Calculated properties

LaRh3As in I4mm
functional: r2SCAN meta-GGA
formation energy: -0.8 eV per atom

Cu2AlTeSe2 in Cmc2_1
functional: r2SCAN meta-GGA
formation energy: -0.4 eV per atom

BaAu2VSe4 in I222
functional: r2SCAN+rVV10
formation energy: -0.9 eV per atom

HfTaC2 in P4/mmm
functional: r2SCAN meta-GGA
formation energy: -0.9 eV per atom

SnHg2MgTe4 in I-4
functional: SCAN
remark: doubtful: it includes the strain energy of another functional's geometry
formation energy: -0.3 eV per atom

RbAc2AlS5 in I4/mcm
functional: r2SCAN+rVV10
formation energy: -2.1 eV per atom

Ta2Ag in I4/mmm
functional: AM05
formation energy: 0.2 eV per atom

Pt3Pb7 in Im-3m
functional: MACE-MPA-0 (machine-learned potential)
formation energy: -0.1 eV per atom

Co4RuGa5 in P4/mmm
functional: r2SCAN meta-GGA
formation energy: -0.2 eV per atom

Ag3HgRu4O12 in R3m
functional: r2SCAN meta-GGA
formation energy: -0.8 eV per atom

Mg7ScRh2Ag6 in I4mm
functional: r2SCAN+rVV10
formation energy: -0.3 eV per atom

C9H9NO4 in P-1
functional: r2SCAN+rVV10
formation energy: -0.3 eV per atom

Ba2MgO3 in Immm
functional: MACE-MPA-0+D3(BJ) (machine-learned potential)
formation energy: -2.5 eV per atom

RbAu(SO4)2 in C2/m
functional: r2SCAN meta-GGA
formation energy: -1.3 eV per atom

TaVC in Pnma
functional: r2SCAN meta-GGA
formation energy: -0.6 eV per atom

TeSe4 in Cc
functional: r2SCAN+rVV10
formation energy: 0.1 eV per atom

potassium hexafluoroyttrate (K3YF6) in P2_1/c
functional: BLYP
formation energy: -3.5 eV per atom

B2 MgTl
functional: r2SCAN meta-GGA
formation energy: 0.0 eV per atom
experiment: formation enthalpy = -12 kcal/mol (298 K)

Rh2AuIn in Fm-3m
functional: r2SCAN meta-GGA
formation energy: -0.2 eV per atom

YNbSn in P4/nmm
functional: r2SCAN meta-GGA
formation energy: -0.5 eV per atom

Ba2NiGe2P5 in P1
functional: r2SCAN meta-GGA
formation energy: -0.7 eV per atom

NaCuCoO4 in P2/m
functional: r2SCAN+U
formation energy: -1.1 eV per atom

Ca4TaNbN6 in C2
functional: DFT (PBEsol)
formation energy: -1.3 eV per atom

Pt8Al2Ge in C2/m
functional: r2SCAN meta-GGA
formation energy: -0.6 eV per atom

ScZnGa in P-62m
functional: DFT-LDA
remark: doubtful: it includes the strain energy of another functional's geometry
formation energy: -0.5 eV per atom

TiPt8 in I4/mmm
functional: r2SCAN meta-GGA
formation energy: -0.5 eV per atom

LaAuAl3 in I4mm
functional: r2SCAN meta-GGA
formation energy: -0.7 eV per atom

Bi4MgTe7 in P-3m1
functional: HSE06 hybrid DFT
formation energy: -0.4 eV per atom

In2SiSe5 in P21/c
functional: r2SCAN+rVV10
formation energy: -0.6 eV per atom

Zr3MnRh2 in Cmmm
functional: r2SCAN meta-GGA
formation energy: -0.6 eV per atom

Hf3SnH in Pm-3m
functional: MACE-MPA-0 (machine-learned potential)
formation energy: -0.4 eV per atom

silicon disulfide (SiS2) in Pmc2_1, ISPIN = 1
functional: r2SCAN+rVV10
formation energy: -0.7 eV per atom
experiment: SiS2 (Ibam): formation enthalpy = -250.6 kJ/mol (298 K)